| crystal | symmetry | theory | result |
|---|---|---|---|
| Ag2In | C2/c | r²SCAN | unscreened plasma energy of free electrons 7.66 eV; least unscreened plasma energy over polarisations 7.44 eV; lowest plasmon 9.25 eV; plasmonic quality −ε1/ε2 at 633 nm 1.0; sunlight absorbed by an opaque piece 22 %; daylight through a 10 nm film 25 % |
| Dy5Si3B | P63/mcm | r²SCAN | unscreened plasma energy of free electrons 2.24 eV; least unscreened plasma energy over polarisations 1.70 eV; lowest plasmon 14.84 eV; sunlight absorbed by an opaque piece 50 %; daylight through a 10 nm film 31 %; width of hyperbolic range 0.00 eV |
| mercury bismuth antimonide (HgBiSb) | I4mm | r2SCAN+rVV10 | unscreened plasma energy of free electrons 7.90 eV; least unscreened plasma energy over polarisations 5.04 eV; lowest plasmon 12.67 eV; plasmonic quality −ε1/ε2 at 633 nm 0.66; sunlight absorbed by an opaque piece 20 %; daylight through a 10 nm film 18 % |
| ZrFe2P2 | P-3m1 | r²SCAN | unscreened plasma energy of free electrons 2.62 eV; lowest plasmon 20.11 eV; sunlight absorbed by an opaque piece 48 %; daylight through a 10 nm film 31 %; mean interband ε2 from 800 to 2500 nm 33 |
| Ba3CuGa4 intermetallic | Pmmn | r²SCAN | unscreened plasma energy of free electrons 2.05 eV; least unscreened plasma energy over polarisations 0.92 eV; lowest plasmon 10.36 eV; sunlight absorbed by an opaque piece 48 %; daylight through a 10 nm film 28 %; width of hyperbolic range 0.00 eV |
| Sc2GaAl2 intermetallic | Amm2 | r²SCAN | unscreened plasma energy of free electrons 3.64 eV; least unscreened plasma energy over polarisations 2.89 eV; lowest plasmon 14.79 eV; sunlight absorbed by an opaque piece 45 %; daylight through a 10 nm film 23 %; width of hyperbolic range 0.00 eV |
| nickel indium tin telluride (NiIn2SnTe) | P4/mmm | r2SCAN+rVV10 | unscreened plasma energy of free electrons 2.86 eV; least unscreened plasma energy over polarisations 2.62 eV; lowest plasmon 12.26 eV; sunlight absorbed by an opaque piece 41 %; daylight through a 10 nm film 12 %; width of hyperbolic range 0.00 eV |
| Sr2Pd6GeBi | C2/m | r²SCAN | unscreened plasma energy of free electrons 3.04 eV; least unscreened plasma energy over polarisations 2.43 eV; lowest plasmon 9.35 eV; sunlight absorbed by an opaque piece 46 %; daylight through a 10 nm film 28 %; width of hyperbolic range 0.00 eV |